Pt2NdGe2 (No. 139) was studied in mBEEF, where its formation energy from the elements equals -0.91 eV atom⁻¹.
GaCr2Mo (No. 131) was studied in DFT-r2SCAN, where its interband part of Im ε(ω) at a photon energy of 0.5 eV equals 76, its interband part of Im ε(ω) at a photon energy of 0.75 eV equals 53, its interband part of Im ε(ω) at a photon energy of 1 eV equals 43, its interband part of Im ε(ω) at a photon energy of 1.25 eV equals 31, its interband part of Im ε(ω) at a photon energy of 1.5 eV equals 26 and its interband part of Im ε(ω) at a photon energy of 2 eV equals 20.
NiCoRu (No. 25) was studied in MACE-MPA-0 (machine-learned potential), where its mean atomic volume equals 12.1 A^3/atom.
ReMoTiS6 (No. 8) was studied in PBEsol+DMFT, where its long-time d-shell moment in the paramagnet (maximum over sites) equals 0.099 μB, its largest instantaneous d-shell magnetic moment equals 1.742 μB and its mass enhancement m*/m equals 1.114.
Y5GaTe4 (I4/m) was studied in r2SCAN+rVV10, where its elastic tensor component C16 equals 17.8 GPa.
Hg3ZnSTe3 (R3m) (-1.2% biaxial strain in the (11-20) plane) was studied in DFT-r2SCAN, where its lowest zone-center optical phonon frequency (negative if imaginary) equals 13.99 cm^-1.
Within DFT-r2SCAN, Al2Fe4GeSi (No. 123) (remark: the magnetic order is undecided) is found to have a largest local moment of 0.19 μB, a saturation magnetisation μ_0M_s of 0.09 T, a magnitude of the spin polarisation of the Fermi-level density of states of 57 % and an energy of the lowest non-ferromagnetic order relative to the ferromagnetic state of 3 meV per magnetic atom.
Fm-3m BaO(100) on I-42d CuGaSe2(101) was studied in r2SCAN+rVV10 with HSE06 band edges, where its valence band offset (BaO relative to CuGaSe2) equals -0.18 eV and its conduction band offset (BaO relative to CuGaSe2) equals 1.69 eV.